{"compound": "Ge5Si2C", "space_group": "P3m1", "method": "r²SCAN", "lattice constant a [Å]": 3.790, "length of lattice vector c [Å]": 12.42, "mass density [g/cc]": 4.634, "mean nearest-neighbor separation [Å]": 2.231, "shortest Ge–X distance (X in the first shell) [Å]": 2.269, "longest Ge bond length in the first coordination shell [Å]": 2.462}
{"compound": "cubic PdSnSb", "space_group": "F-43m", "method": "r²SCAN", "Pd 4d PDOS per atom integrated over occupied states": 9.3, "mean energy of the filled palladium 4d states measured from the Fermi level [eV]": -3.63, "Sn 5s PDOS per atom integrated over occupied states": 1.6, "mean energy of the filled tin 5s states measured from the Fermi level [eV]": -6.95, "Sn 5p PDOS per atom integrated over occupied states": 2.4, "mean energy of the filled tin 5p states measured from the Fermi level [eV]": -3.61}
{"compound": "crystalline ScWN2 on an a-ZrO2 substrate, with 4.5 interfacial O atoms per nm²", "method": "r2SCAN with HSE06 band edges", "remark": "a learned potential made the glass; doubtful", "EF − Ev at the interface [eV]": 3.364}
{"compound": "CuGa0.875B0.125S2", "space_group": "I-42d", "system": "random alloy", "method": "r²SCAN", "average gallium–sulfur nearest-neighbour (NN) separation [Å]": 2.29, "average boron–sulfur nearest-neighbour (NN) separation [Å]": 1.99}